Computed values

La2Pd3PtAl2 [P3m1]; r2SCAN; conventional cell volume: 166.5 Å³; number of atoms in the cell: 8
NiPtBi2 [P-3m1]; HSE06; unit cell volume: 83.43 Å³; number of formula units Z: 1
MnO$_{6}$Sb$_{2}$Te [C2/c]; r2SCAN+U; cell volume V: 598.4 Å³; number of formula units Z: 4
SeSn$_{2}$Te [Pmm2]; r2SCAN; cell volume V (4 atoms): 122.8 Å³
Al$_{2}$As$_{5}$Ga$_{4}$P [P3m1]; PBEsol; unit cell volume (Z = 1): 268.0 Å³
Bi$_{3}$Hf [Cmcm]; LDA; cell volume: 428.6 Å³; number of atoms in the cell: 16
O$_{5}$RuW [P2$_{1}$/c]; r2SCAN+rVV10; unit cell volume: 306.0 Å³; number of formula units Z: 4
RhYZr$_{2}$ [P4mm]; PBEsol; unit-cell volume (4 atoms): 85.16 Å³; volume per atom: 21.29 Å³
Hf$_{3}$S$_{5}$Se$_{2}$SnTe [Cm]; PBE; unit-cell volume: 616.2 Å³; number of formula units Z: 2
Cl$_{8}$SnV [P2/m]; r2SCAN+U+rVV10; volume of the unit cell (Z = 1): 246.7 Å³
CuSn$_{2}$ [I4/mcm]; HSE06; unit cell volume: 252.8 Å³; number of formula units Z: 4
Ge$_{2}$MoPt$_{2}$Si [Pmc2$_{1}$]; PBEsol; unit cell volume: 184.0 Å³; number of formula units Z: 2
δ-NTa; CHGNet 0.3.0 (machine-learned potential); unit cell volume: 86.75 Å³; number of formula units Z: 4
MnFe2Ni [R-3m]; MACE-MPA-0 (machine-learned potential); volume of the unit cell (hexagonal axes): 134.5 Å³; number of formula units Z: 3; volume per atom: 11.21 Å³
NdCuSi [P63/mmc]; r2SCAN; unit cell volume (Z = 2): 121.1 Å³
HfLaRh$_{2}$ [P4/mmm]; HSE06; volume of the unit cell: 79.01 Å³; number of atoms in the cell: 4
KDP-type AsH$_{6}$NO$_{4}$; PBE; volume of the unit cell (48 atoms): 481.0 Å³; volume per atom: 10.02 Å³
TaMnB2 [Amm2]; PBEsol; unit cell volume (Z = 2): 77.71 Å³; volume per atom: 9.713 Å³
cubic BiLi$_{3}$; PBE; unit cell volume (Z = 4): 302.8 Å³
FeSb$_{2}$Ti$_{5}$ [I4/mcm]; r2SCAN; cell volume (32 atoms): 556.2 Å³
MnRbS$_{2}$ [I-4m2]; SCAN+rVV10 (remark: not the ground state); volume of the unit cell (Z = 2): 192.3 Å³
NbV [Cmmm]; PBEsol; cell volume V: 61.28 Å³; number of formula units Z: 2
AgCuNi$_{2}$Sn$_{4}$ [P2/m]; SevenNet-l3i5 (machine-learned potential); unit cell volume (8 atoms): 155.6 Å³; volume per atom: 19.44 Å³
α-Ti [P6$_{3}$/mmc]; SCAN+rVV10; cell volume: 34.17 Å³; number of atoms in the cell: 2